Calculated properties

BaIn3S5Cl (P1)
functional: r²SCAN+rVV10
magnetic moment: 0.00 μB/formula unit

D019 La3Al
functional: DFT (r2SCAN)
net moment per formula unit: 0.00 μB

tetragonal LiLaI4 (I4_1/a, No. 88)
functional: r²SCAN+rVV10
magnetic moment: 0.00 μB/formula unit

tetragonal MnVO4 (I4_1md, No. 109)
functional: r²SCAN+rVV10
magnetic moment per formula unit: 4.00 μB